{"compound": "ScO(OH) (scandium oxyhydroxide)", "space_group": "R3m, rhombohedral", "method": "r²SCAN, static, by perturbation theory", "powder-averaged static d [pm/V]": 3.77, "largest static d for like polarisations [pm/V]": 6.14}